Calculated properties

MnU₂O₆ (manganese uranium oxide) [P4₂/mnm]
functional: r2SCAN+U, quasi-harmonic to first order, at constant pressure
Cp(300 K) from r2SCAN+U: 187.2 J/(mol K)

face-centered cubic aluminium (Al), at a pressure of 2.5 GPa
functional: DFT-PBE
coefficient of linear expansion at room temperature averaged over the three principal axes: 17.55 10⁻⁶/K
Gruneisen gamma at room temperature: 1.995
Cp (300 K): 23.57 J/(mol K)
S(298.15 K): 26.09 J/(mol K)
measured: Al (Fm-3m) at ambient pressure: Grüneisen parameter = 2.1 (from cV/beta extrapolated to 0 K), heat capacity = 24.3 J/(mol K) (at STP), standard entropy = 28.33 J/(mol K) (298.15 K); Al (fcc, Fm-3m) at ambient pressure: linear thermal expansion coefficient = 23.6 10⁻⁶/K

NaTi₃N₄ (sodium titanium nitride) [C2/m]
functional: PBEsol, quasi-harmonic to first order, at constant pressure
heat capacity at constant pressure at 300 K by PBEsol: 154.4 J/(mol K)

SrInPbH [P3m1], element: Sr
functional: PET-OMAD, harmonic, at constant volume, on a structure that the potential relaxed and DFT didn't
lattice specific heat Cv at 298 K (harmonic phonons, ML potential): 85.6 J/(mol K)